First-principles data

| Compound | Symmetry | Case | Functional | Result |
|---|---|---|---|---|
| IrS₄Sb | C2/m | 600 K | r2SCAN+rVV10 | a-axis lattice thermal conductivity 5.2 W/m·K; lattice thermal conductivity along the b axis 20 W/m·K; LTC along the c-axis 20 W/m·K |
| HgZnS2 | Cm | at 300 K | r2SCAN | a-axis lattice thermal conductivity 1.2 W/m·K; lattice thermal conductivity along the b axis 1.9 W/m·K; LTC along the c-axis 0.98 W/m·K |
| potassium aurate(III) (KAuO₂) | Pmmm | 600 K | r2SCAN | a-axis lattice thermal conductivity 13 W/m·K; lattice thermal conductivity along the b axis 0.99 W/m·K; LTC along the c-axis 1.3 W/m·K |
| NiO₁₀Te₂V₂ | P1̄ | 300 K | r2SCAN+U | a-axis lattice thermal conductivity 4.2 W/m·K; lattice thermal conductivity along the b axis 5.4 W/m·K; LTC along the c-axis 4.1 W/m·K |
| gallium monoselenide (GaSe) | C2/m | 600 K | r2SCAN+rVV10 | a-axis lattice thermal conductivity 1.5 W/m·K; lattice thermal conductivity along the b axis 7.0 W/m·K; LTC along the c-axis 1.9 W/m·K |
| NiO₃Pd | R3̄ | 300 K | r2SCAN+U | a-axis lattice thermal conductivity 28 W/m·K; lattice thermal conductivity along the b axis 28 W/m·K; LTC along the c-axis 20 W/m·K |
| Ca₂F₆Mg | P4₂/mnm | 300 K | r2SCAN | a-axis lattice thermal conductivity 5.0 W/m·K; lattice thermal conductivity along the b axis 5.0 W/m·K; LTC along the c-axis 5.2 W/m·K |
| FFeNbO₃ | P2₁/m | 300 K | r2SCAN+U | κ_lat 2.9 W/m·K; lattice thermal conductivity κl in the absence of isotopic disorder 2.9 W/m·K; polycrystalline lattice thermal conductivity (100 nm grain size) 2.4 W/m·K; lattice thermal diffusivity 1.1 mm²/s; heat capacity at constant volume (Cv) 2.61 MJ/(m³ K); Cv-weighted anharmonic phonon linewidth as % of frequency 5.8 |